[PBE+D3(BJ)] BiSbSe2Te in No. 12: unit cell volume = 579.2 Å³, number of atoms in the cell = 20
[GGA-PBEsol] CuSiAsS in No. 160: unit cell volume (hexagonal axes, Z = 3) = 225.3 Å³
[r²SCAN] K3InIr2O9 in No. 164: unit cell volume = 189.8 Å³, number of formula units Z = 1, volume per atom = 12.65 Å³
[HSE] Ba2NiH4 in No. 139: conventional cell volume = 238.6 Å³, number of formula units Z = 2, volume per atom = 17.04 Å³
[r2SCANh] Mg11PtW12O48 in No. 3: cell volume V = 786.2 Å³, number of formula units Z = 1, volume per atom = 10.92 Å³
[GGA-PBEsol] BeMnSeS in No. 25 (remark: not the ground state): unit cell volume (4 atoms) = 75.72 Å³
[r²SCAN] HoNiP in P63/mmc: conventional cell volume (12 atoms) = 198.5 Å³, volume per atom = 16.54 Å³
[SevenNet-0 (machine-learned potential)] ZnSnSe in R3m (remark: doubtful: it relaxed to a cell whose proportions differ from the given one's by over 8%): unit cell volume (hexagonal axes, 9 atoms) = 266.9 Å³, volume per atom = 29.65 Å³